Calculated properties

## KAlS2 [I4/mcm]
r2SCAN+rVV10 results
unit-cell volume: 359.4 Å³
number of atoms in the cell: 16

## CdTe$_{2}$ [Pa$\bar{3}$]
DFT-r2SCAN results
cell volume V (Z = 4): 376.6 Å³

## fcc gold
SevenNet-l3i5 (machine-learned potential) results
cell volume (4 atoms): 72.52 Å³

## AgCu$_{2}$Bi [F$\bar{4}$3m]
DFT-PBE results
cell volume (16 atoms): 289.9 Å³

## Ho$_{6}$Ni$_{2}$Ga [Immm]
DFT-r2SCAN results
cell volume V: 854.6 Å³
number of atoms in the cell: 36

## Ta$_{6}$Ag$_{3}$Au [Amm2]
DFT-r2SCAN results
unit cell volume: 350.5 Å³
number of formula units Z: 2

## Hg$_{5}$S$_{2}$Se$_{2}$Te [I$\bar{4}$m2]
Stillinger-Weber (force field) results
unit-cell volume: 557.2 Å³
number of formula units Z: 2

## RhPt$_{2}$ [I4/mmm]
DFT-PBEsol results
cell volume (6 atoms): 87.05 Å³

## zinc-blende cupric oxide
DFT-PBEsol results
conventional cell volume: 89.44 Å³
number of formula units Z: 4
volume per atom: 11.18 Å³

## calcium molybdate (CaMoO$_{4}$) [F$\bar{4}$3m]
DFT-r2SCAN results
unit cell volume: 778.3 Å³
number of atoms in the cell: 24
volume per atom: 32.43 Å³

## Sr3Ni4As4 [Immm]
r2SCAN+rVV10 results
unit cell volume: 420.6 Å³
number of formula units Z: 2

## B2 GdRh
DFT-r2SCAN results
unit-cell volume (Z = 1): 40.96 Å³